Calculations on A-site-ordered perovskite CaCu₃Mn₄O₁₂ with r2SCAN meta-GGA yield a Curie temperature of 202 K, a mean field temperature of 291 K, a Curie Weiss temperature of -268 K and a magnon bandwidth of 259 meV. When CaCu3Mn4O12 (Im-3) is measured, the Curie temperature is 355 K (A-site-ordered perovskite).

Calculations on alpha-BP₃N₆ (300 K) with r2SCAN meta-GGA yield a median free path (heat carriers) of 400 nm, a median speed (heat carriers) of 6.0 km/s and a median lifetime (heat carriers) of 56 ps.

With r2SCAN+SOC, we obtain for the Pd_Pt defect (next to 6 Bi) in Pt₂Bi₃Te (P3̄) (1 in every 12 substituted) a substitution energy of 0.30 eV.

Calculations on a (101̄1)-oriented film of hafnium diboride (thickness: approx. 15 Å) with HSE12s yield a density of states within about 0.2 eV of the Fermi level of 0.146 states/eV per atom.

With HSE06+SOC, we obtain for holes in Li8N2Se (I41md) a Seebeck coefficient at 600 K (doping 1e+18 per cm³) of 828 μV/K, a Seebeck coefficient at 600 K (doping 1e+19 per cm³) of 630 μV/K, a Seebeck coefficient at 600 K (doping 1e+20 per cm³) of 432 μV/K and a Seebeck coefficient at 600 K (doping 1e+21 per cm³) of 238 μV/K.

Calculations on Sc₄GeTe₂S (P2/m) with r2SCAN meta-GGA yield a wavelength (dip in reflectance) of 430 nm and a reflectance (dip in reflectance) of 32 %.

Calculations on Ti₂Ni₉Ge (P4/mmm) with r2SCAN meta-GGA yield an absorption of a small sphere in water (400 to 700 nm) of 10 μm²/μm³ and an absorption of a small sphere in water (700 to 1350 nm) of 2.1 μm²/μm³.

Calculations on a-AsTeS (atomic ratio As:Te:S = 35:53:12) with r2SCAN+rVV10 (remark: a learned potential made the glass) yield a density of 5.07 g/cm³.

With HSE06 hybrid DFT, we obtain for LaCrTiO₆ (P3̄1c) a sizes of the largest moments within atomic spheres (Cr) of 0.94 μB.

With r2SCAN meta-GGA, we obtain for AgMnCr4Se8 (F-43m) (remark: without LO-TO splitting) a highest zone-center phonon of 273 cm-1.

Calculations on C₈H₈CuN₆O₄ (P2₁/c) with r2SCAN+rVV10 yield a bulk over shear modulus of 2.42, a longitudinal sound speed of 3.77 km/s, a transverse sound speed of 1.94 km/s, a mean sound speed of 2.18 km/s, a Debye temperature of 303 K and a minimum lattice thermal conductivity of 0.93 W/(m K).

Calculations on InAl₂NAs₂ (Imm2) (biaxially strained by -2.25% in the (100) plane) with SOGGA yield a computed band gap of 0.27 eV.